Simulation summary

formula	symmetry	theory	result
trigonal ZnMnS2	No. 156	DFT-r2SCAN	largest spin moment within a sphere 4.11 μB
K2Pd2NpS4	C2/m	DFT-r2SCAN	largest spin moment within a sphere 3.02 μB
Ag2Cr2AsS6	C2/m	DFT-r2SCAN	largest spin moment within a sphere 2.61 μB
monoclinic RbOsOCl4	No. 12	r2SCAN+rVV10	largest spin moment within a sphere 0.93 μB
hexagonal CeNi2Al3	No. 191	DFT-r2SCAN	largest spin moment within a sphere 0.58 μB
orthorhombic HfTi4Al	No. 65	DFT-r2SCAN	largest spin moment within a sphere 0.39 μB
triclinic TlPdF6	No. 2	DFT-r2SCAN	largest spin moment within a sphere 0.60 μB
monoclinic FeGaCl5	No. 15	r2SCAN+U+rVV10	largest spin moment within a sphere 3.57 μB; mean spin splitting in the top 1 eV of filled states 0.058 eV; mean spin splitting in the bottom 1 eV of empty states 0.022 eV; best other order less best altermagnet 0.1 meV per magnetic atom